DFT results

At the r2SCAN+rVV10 level, AgCuGeTe4Zn (I-4) shows a mean phonon frequency of 122 cm-1, a Debye temperature of the mean phonon frequency of 234 K, a widest phonon gap of 19 cm-1, a zero point energy of 22.7 meV/atom and an isochoric specific heat at 298 K of 0.235 J/(g K). At the r2SCAN level, AgBi2O8Ru (Cmmm) shows a mean phonon frequency of 299 cm-1, a Debye temperature of the mean phonon frequency of 574 K, a widest phonon gap of 47 cm-1, a zero point energy of 55.7 meV/atom and an isochoric specific heat at 298 K of 0.325 J/(g K). According to r2SCAN, Mg2MnN2 (C2/m) has a mean phonon frequency (Mg) of 309 cm-1, a mean phonon frequency (Mn) of 224 cm-1 and a mean phonon frequency (N) of 501 cm-1. According to r2SCAN+rVV10, K3OCl (Pnma) has a mean phonon frequency (K) of 115 cm-1, a mean phonon frequency (O) of 265 cm-1 and a mean phonon frequency (Cl) of 103 cm-1. At the r2SCAN+rVV10 level, Cd3Se4TeZn2 (Imm2) shows a mean phonon frequency (Cd) of 101 cm-1, a mean phonon frequency (Zn) of 138 cm-1, a mean phonon frequency (Te) of 112 cm-1 and a mean phonon frequency (Se) of 152 cm-1. At the r2SCAN level, B3K2O8Sb (P21/c) shows a mean phonon frequency (K) of 134 cm-1, a mean phonon frequency (Sb) of 243 cm-1, a mean phonon frequency (B) of 880 cm-1 and a mean phonon frequency (O) of 524 cm-1. According to r2SCAN+rVV10, Al2BaS6Sn (C2/c) has a mean phonon frequency (Ba) of 94 cm-1, a mean phonon frequency (Al) of 328 cm-1, a mean phonon frequency (Sn) of 120 cm-1 and a mean phonon frequency (S) of 240 cm-1. According to r2SCAN, Na2P2S6 (P21/m) has a mean phonon frequency (Na) of 124 cm-1, a mean phonon frequency (P) of 402 cm-1 and a mean phonon frequency (S) of 233 cm-1. According to r2SCAN, ClH2O2Sm (Pnma) has a mean phonon frequency (Sm) of 133 cm-1, a mean phonon frequency (O) of 416 cm-1, a mean phonon frequency (H) of 1633 cm-1 and a mean phonon frequency (Cl) of 155 cm-1. According to r2SCAN+U, CoNi2O6Te (R3) has a mean phonon frequency (Ni) of 229 cm-1, a mean phonon frequency (Co) of 199 cm-1, a mean phonon frequency (Te) of 256 cm-1 and a mean phonon frequency (O) of 466 cm-1. According to r2SCAN+rVV10, As2Ba2Zn (Ibam) has a mean phonon frequency (Ba) of 82 cm-1, a mean phonon frequency (Zn) of 140 cm-1 and a mean phonon frequency (As) of 128 cm-1. According to r2SCAN, GaO4Pt (I41md) has a mean phonon frequency (Pt) of 211 cm-1, a mean phonon frequency (Ga) of 220 cm-1 and a mean phonon frequency (O) of 500 cm-1. At the r2SCAN level, BaCF2O3Zn (P63/m) shows a mean phonon frequency (Ba) of 92 cm-1, a mean phonon frequency (Zn) of 189 cm-1, a mean phonon frequency (C) of 1022 cm-1, a mean phonon frequency (O) of 529 cm-1 and a mean phonon frequency (F) of 234 cm-1. At the r2SCAN+rVV10 level, CrS2 (R3m) shows a mean phonon frequency (Cr) of 284 cm-1 and a mean phonon frequency (S) of 287 cm-1. According to r2SCAN+U, CoMnAlO4 (P4122) has a mean phonon frequency (Co) of 215 cm-1, a mean phonon frequency (Mn) of 289 cm-1, a mean phonon frequency (Al) of 409 cm-1 and a mean phonon frequency (O) of 476 cm-1. At the r2SCAN+rVV10 level, HgRb6S4 (P63mc) shows a mean phonon frequency (Rb) of 76 cm-1, a mean phonon frequency (Hg) of 63 cm-1 and a mean phonon frequency (S) of 171 cm-1. According to r2SCAN+rVV10, AmOI (P4/nmm) has a mean phonon frequency (Am) of 96 cm-1, a mean phonon frequency (O) of 357 cm-1 and a mean phonon frequency (I) of 79 cm-1. According to r2SCAN, Li2O2 (P-6m2) has a mean phonon frequency (Li) of 405 cm-1 and a mean phonon frequency (O) of 397 cm-1. At the r2SCAN+rVV10 level, Cl4NRe (I4) shows a mean phonon frequency (Re) of 160 cm-1, a mean phonon frequency (N) of 582 cm-1 and a mean phonon frequency (Cl) of 196 cm-1. According to r2SCAN, β-B4BaO7 has a mean phonon frequency (Ba) of 115 cm-1, a mean phonon frequency (B) of 825 cm-1 and a mean phonon frequency (O) of 587 cm-1. According to r2SCAN+rVV10, GeRb2S3 (C2/m) has a mean phonon frequency (Rb) of 70 cm-1, a mean phonon frequency (Ge) of 208 cm-1 and a mean phonon frequency (S) of 215 cm-1. At the r2SCAN level, BiO4Y (P21/c) shows a mean phonon frequency (Y) of 177 cm-1, a mean phonon frequency (Bi) of 157 cm-1 and a mean phonon frequency (O) of 404 cm-1. At the r2SCAN level, Cu2O (I41/amd) shows a mean phonon frequency (Cu) of 147 cm-1 and a mean phonon frequency (O) of 431 cm-1. According to r2SCAN, CuS4YZr (Imma) has a mean phonon frequency (Y) of 153 cm-1, a mean phonon frequency (Cu) of 105 cm-1, a mean phonon frequency (Zr) of 153 cm-1 and a mean phonon frequency (S) of 245 cm-1. According to r2SCAN, O24P6SbTa3 (R3) has a mean phonon frequency (Ta) of 186 cm-1, a mean phonon frequency (Sb) of 134 cm-1, a mean phonon frequency (P) of 648 cm-1 and a mean phonon frequency (O) of 506 cm-1. At the r2SCAN+rVV10 level, TeS (P212121) shows a mean phonon frequency (Te) of 95 cm-1 and a mean phonon frequency (S) of 213 cm-1. According to r2SCAN+rVV10, USb (Pm-3m) has a mean phonon frequency of 97 cm-1, a Debye temperature of the mean phonon frequency of 186 K, a widest phonon gap of 0 cm-1, a zero point energy of 18.0 meV/atom and an isochoric specific heat at 298 K of 0.136 J/(g K). At the r2SCAN level, N11P6Rb3 (P4132) shows a mean phonon frequency (Rb) of 80 cm-1, a mean phonon frequency (P) of 583 cm-1 and a mean phonon frequency (N) of 656 cm-1. At the r2SCAN+rVV10 level, Ba5SrTe6 (C2/m) shows a mean phonon frequency (Ba) of 82 cm-1, a mean phonon frequency (Sr) of 96 cm-1 and a mean phonon frequency (Te) of 83 cm-1. According to r2SCAN, AlMgS4Y (Imma) has a mean phonon frequency (Y) of 151 cm-1, a mean phonon frequency (Mg) of 212 cm-1, a mean phonon frequency (Al) of 303 cm-1 and a mean phonon frequency (S) of 238 cm-1. At the r2SCAN level, ordered CaSe0.5S0.5 (P4/mmm) shows a mean phonon frequency (Ca) of 179 cm-1, a mean phonon frequency (Se) of 139 cm-1 and a mean phonon frequency (S) of 197 cm-1. According to r2SCAN+rVV10, Ge2TeS2 (Cc) has a mean phonon frequency (Ge) of 165 cm-1, a mean phonon frequency (Te) of 91 cm-1 and a mean phonon frequency (S) of 229 cm-1.